DFT results

AgAlCl6Mg (P312) was studied in r²SCAN+rVV10, where its volume of the unit cell equals 203.4 Å³ and its number of formula units Z equals 1. Within r²SCAN+U, FePdO2 (R-3m) is found to have a volume of the unit cell (hexagonal axes, Z = 3) of 140.8 Å³. Within r²SCAN+D4, BiSiTe3 (P-31m) is found to have a volume of the unit cell (Z = 2) of 340.7 Å³. Within r²SCAN-L, ZrAgSi (P-6m2) is found to have a volume of the unit cell of 52.88 Å³ and a number of atoms in the cell of 3. KO (P63/mmc) was studied in PBE, where its volume of the unit cell equals 151.7 Å³ and its number of atoms in the cell equals 8. B2Ir6Sn5 (P-62m) was studied in r2SCAN, where its volume of the unit cell equals 214.5 Å³ and its number of atoms in the cell equals 13. Ga2GeN4W (P3m1) was studied in r2SCAN, where its volume of the unit cell (Z = 1) equals 103.5 Å³. PdPtSi2 (P2_1/m) was studied in PBEsol, where its volume of the unit cell (8 atoms) equals 117.7 Å³ and its volume per atom equals 14.72 Å³. Au2BrClSe2 (P1) was studied in r²SCAN+D3(BJ), where its volume of the unit cell equals 161.5 Å³ and its number of atoms in the cell equals 6. Pb2ZrTiO6 (lead zirconate titanate 50/50) (Pmm2) was studied in HSE06, where its volume of the unit cell (10 atoms) equals 138.7 Å³. Cu2CdZrS2Se2 (Fmm2) was studied in r2SCAN, where its volume of the unit cell (32 atoms) equals 729.1 Å³. Within SOGGA11-X, AgHgLiS3SnTe (P1) is found to have a volume of the unit cell (8 atoms) of 211.9 Å³. Within PET-MAD-S 1.6 (machine-learned potential), Ag4Pd3 (Immm) is found to have a volume of the unit cell of 227.6 Å³ and a number of formula units Z of 2. Within PET-OMat-S (machine-learned potential), AsGa3In3P4Sb (Pm) is found to have a volume of the unit cell of 306.5 Å³ and a number of atoms in the cell of 12. Cu3MgO4 (Amm2) was studied in PBEsol (remark: doubtful), where its volume of the unit cell (16 atoms) equals 189.7 Å³. Within PET-MAD-S 1.6 (machine-learned potential), Cu5Ir4Pd (P2/m) is found to have a volume of the unit cell of 131.8 Å³, a number of atoms in the cell of 10 and a volume per atom of 13.18 Å³. Within PBEsol, L21 CuNi2Sn is found to have a volume of the unit cell of 207.7 Å³, a number of atoms in the cell of 16 and a volume per atom of 12.98 Å³. As2Ga5PSb2 (Imm2) was studied in r2SCAN, where its volume of the unit cell equals 489.6 Å³, its number of formula units Z equals 2 and its volume per atom equals 24.48 Å³. Within SevenNet-l3i5 (machine-learned potential), Ir6NbTi5 (Immm) is found to have a volume of the unit cell of 368.4 Å³ and a number of atoms in the cell of 24. NiAg2Al5 (R3m) was studied in PBEsol, where its volume of the unit cell (hexagonal axes) equals 368.8 Å³ and its number of formula units Z equals 3. Cd2SSe (R3m) was studied in PBEsol, where its volume of the unit cell (hexagonal axes, 12 atoms) equals 318.4 Å³. GaIn2Sb3 (Imm2) was studied in r2SCAN, where its volume of the unit cell (12 atoms) equals 392.6 Å³. MgPd4Zn4 (I4/mmm) was studied in r2SCAN, where its volume of the unit cell equals 261.2 Å³ and its number of atoms in the cell equals 18. Hf2Mo2CN2 (Imm2) was studied in r²SCAN+SOC, where its volume of the unit cell equals 171.3 Å³ and its number of atoms in the cell equals 14. Within r²SCAN+rVV10, In2SnY (P4/mmm) is found to have a volume of the unit cell (Z = 1) of 98.60 Å³. CsTi3Bi5 (P6/mmm) was studied in r²SCAN+rVV10, where its volume of the unit cell (9 atoms) equals 272.0 Å³. Ca3ThPu2N6 (C2/m) was studied in r2SCAN, where its volume of the unit cell (24 atoms) equals 377.0 Å³. Au5K (P6/mmm) was studied in r2SCAN, where its volume of the unit cell equals 128.3 Å³, its number of formula units Z equals 1 and its volume per atom equals 21.39 Å³. Ag18N6O18Se5Zn (P1) was studied in r2SCAN, where its volume of the unit cell (Z = 1) equals 701.3 Å³. Within r²SCAN+rVV10, C8H16LiNO (P-1) is found to have a volume of the unit cell of 455.8 Å³, a number of atoms in the cell of 54 and a volume per atom of 8.440 Å³. Zr2Cu6Be11 (R-3m) was studied in r2SCAN, where its volume of the unit cell (hexagonal axes) equals 599.1 Å³ and its number of atoms in the cell equals 57. Within PBE+D3(BJ), In4SSe2Te (R3m) is found to have a volume of the unit cell (hexagonal axes) of 718.1 Å³ and a number of formula units Z of 3.